{"formula": "Al₅Sc₃O₁₂", "sg": "Ia3̄d", "xc": "r²SCAN", "density [g/cm³]": 3.86, "energy above competing phases [meV/atom]": 27, "cohesive energy [eV/atom]": 6.69}
{"formula": "Bi₃LuSr₃", "sg": "Pnma", "xc": "r2SCAN+rVV10", "density [g/cm³]": 6.73, "energy above competing phases [meV/atom]": 1, "cohesive energy [eV/atom]": 3.63}
{"formula": "Zr₁₂O₁₃", "sg": "C2", "xc": "r²SCAN", "density [g/cm³]": 6.87, "cohesive energy [eV/atom]": 7.19}
{"formula": "MoNb₂O₈", "sg": "P2₁/c", "xc": "r2SCAN+rVV10", "density [g/cm³]": 5.16, "energy above competing phases [meV/atom]": 45, "cohesive energy [eV/atom]": 6.43}
{"formula": "In₄NP₂As", "sg": "Pmm2", "xc": "r²SCAN", "density [g/cm³]": 5.406, "mean distance to the nearest neighbour [Å]": 2.445, "lattice constant a [Å]": 4.061, "lattice constant b [Å]": 4.067, "lattice constant c [Å]": 11.35, "mean distance from the In site to its first shell of neighbours [Å]": 2.459}
{"formula": "La₅Sb₃", "sg": "P6₃/mcm", "xc": "r²SCAN", "density [g/cm³]": 6.63, "energy above competing phases [meV/atom]": 15, "cohesive energy [eV/atom]": 4.59, "states at Fermi level [per eV per atom]": 0.80}
{"formula": "InGa3O6", "sg": "P21/c", "xc": "r²SCAN", "density [g/cm³]": 6.12, "energy above competing phases [meV/atom]": 20, "cohesive energy [eV/atom]": 4.80}
{"formula": "Al₄Ni₉Si₁₂", "sg": "F4̄3m", "xc": "r²SCAN", "density [g/cm³]": 5.01, "energy above competing phases [meV/atom]": 40, "cohesive energy [eV/atom]": 4.94, "states at Fermi level [per eV per atom]": 0.20}
{"formula": "Sn₂Cu₂SrTe₄", "sg": "Cm", "xc": "r2SCAN+rVV10", "density [g/cm³]": 5.87, "energy above competing phases [meV/atom]": 64, "cohesive energy [eV/atom]": 3.53}
{"formula": "Au₅Ir₂La₄", "sg": "P2/m", "xc": "r²SCAN", "density [g/cm³]": 11.9}
{"formula": "Hg₂CsI₅", "sg": "P2₁/m", "xc": "r2SCAN+rVV10", "density [g/cm³]": 5.76, "energy above competing phases [meV/atom]": 4, "cohesive energy [eV/atom]": 1.90}
{"formula": "Zr₂ScC₂N", "sg": "P3̄m1", "case": "no spin", "xc": "r²SCAN", "density [g/cm³]": 5.79, "cohesive energy [eV/atom]": 7.14, "states at Fermi level [per eV per atom]": 0.089}